Simulation summary

YPd2Bi (space group Fm-3m), (100) surface, ending in half a plane of Pd over YBi by DFT (r2SCAN) → WF 4.02 eV